Simulation summary

Within r²SCAN+rVV10, Pbca HfO2(001) on Pnma NiSi(001) (remark: an idealized interface; this method failed its lab check) is found to have an inverse interfacial capacitance density including ionic relaxation of -0.1 m²/F and an excess equivalent oxide thickness Δteq with ions relaxed in the field of 0.0 Å. Mobile electrons in As1 Ca1 O3 (P-1) was studied in r²SCAN + spin-orbit coupling, where its maximum power factor divided by relaxation time at room temperature equals 9.1 ×10¹⁰ W/(m K² s), its maximum power factor divided by relaxation time at 600 K equals 17 ×10¹⁰ W/(m K² s) and its maximum power factor divided by relaxation time at 900 K equals 22 ×10¹⁰ W/(m K² s). Ag1 In1 Mn1 Te3 (Cm) (T = 300 K) was studied in r²SCAN+rVV10, where its κph equals 1.8 W/(m K), its isotopically pure lattice thermal conductivity equals 1.8 W/(m K), its κ_lat (grain size 100 nm) equals 1.1 W/(m K), its phonon thermal diffusivity equals 1.4 mm²/s, its isochoric heat capacity per unit volume equals 1.24 MJ/(m³ K) and its heat-capacity-weighted phonon–phonon linewidth in per cent of frequency equals 3.2. Within r²SCAN+U, vanadium oxydifluoride (C2) is found to have a stiffness coefficient c46 of -12.4 GPa.